KZnNpO5 in C2/c by r²SCAN -> 3p-projected electron count per K site in the occupied bands 6.0, centre of gravity of the occupied K 3p states with respect to the top of the valence band -11.19 eV, 3d-projected electron count per Zn site in the occupied bands 9.9, centre of gravity of the occupied Zn 3d states with respect to the top of the valence band -4.74 eV, 6d-projected electron count per Np site in the occupied bands 1.7, centre of gravity of the occupied Np 6d states with respect to the top of the valence band -3.35 eV
As5Te7At in Cm by r2SCAN+rVV10 -> 4s-projected electron count per As site in the occupied bands 1.9, centre of gravity of the occupied As 4s states with respect to the top of the valence band -10.69 eV, 4p-projected electron count per As site in the occupied bands 3.0, centre of gravity of the occupied As 4p states with respect to the top of the valence band -3.95 eV, 5s-projected electron count per Te site in the occupied bands 1.9, centre of gravity of the occupied Te 5s states with respect to the top of the valence band -11.02 eV
YMnGa6 in P4/mmm by r²SCAN -> 4p-projected electron count per Ga site in the occupied bands 2.2, occupied Ga 4p band center relative to the Fermi level -3.86 eV
Rb2Ba3I8 in C2/m by r2SCAN+rVV10 -> 4p-projected electron count per Rb site in the occupied bands 6.0, centre of gravity of the occupied Rb 4p states with respect to the top of the valence band -9.54 eV, 5p-projected electron count per Ba site in the occupied bands 6.0, centre of gravity of the occupied Ba 5p states with respect to the top of the valence band -11.83 eV, 5p-projected electron count per I site in the occupied bands 5.8, centre of gravity of the occupied I 5p states with respect to the top of the valence band -0.70 eV
BaCo4Sb2O12 in I4/m by r2SCAN+U -> 5p-projected electron count per Ba site in the occupied bands 5.9, centre of gravity of the occupied Ba 5p states with respect to the top of the valence band -11.10 eV, 3d-projected electron count per Co site in the occupied bands 7.1, centre of gravity of the occupied Co 3d states with respect to the top of the valence band -2.16 eV, 5s-projected electron count per Sb site in the occupied bands 0.7, centre of gravity of the occupied Sb 5s states with respect to the top of the valence band -8.20 eV
silver(I) hexafluoroantimonate in Ia-3 by r²SCAN -> 4d-projected electron count per Ag site in the occupied bands 9.9, centre of gravity of the occupied Ag 4d states with respect to the top of the valence band -0.45 eV, 5s-projected electron count per Sb site in the occupied bands 0.6, centre of gravity of the occupied Sb 5s states with respect to the top of the valence band -9.32 eV, 5p-projected electron count per Sb site in the occupied bands 0.8, centre of gravity of the occupied Sb 5p states with respect to the top of the valence band -6.16 eV
CsBiCr2O8 in C2/m by r²SCAN -> 3d-projected electron count per Cr site in the occupied bands 3.9, centre of gravity of the occupied Cr 3d states with respect to the top of the valence band -4.07 eV, 2p-projected electron count per O site in the occupied bands 4.7, centre of gravity of the occupied O 2p states with respect to the top of the valence band -2.59 eV
C4H10CaN2O10 in C2/c by r2SCAN+rVV10 -> 1s-projected electron count per H site in the occupied bands 0.6, centre of gravity of the occupied H 1s states with respect to the top of the valence band -5.08 eV